Simulation summary

Crystal, Space group, Theory, Density ρ [g cm⁻³], E_compound − E_competing phases [meV per atom], Cohesive energy of the solid [eV per atom]
GeSi7, #215, r2SCAN+rVV10, 2.75, 4, 4.72